Simulation summary

1. DyCr$_2$Ge$_2$ [I4/mmm]: DFT (r2SCAN) shear modulus G 58.5 GPa, Young's modulus 146 GPa, ν 0.24, calculated density 7.62 g/cm3, bulk modulus B 94.6 GPa, universal elastic anisotropy (A$_U$) 0.26
2. Lu$_2$Ru [I4/mcm]: DFT (r2SCAN) shear modulus G 35 GPa, Young's modulus 92 GPa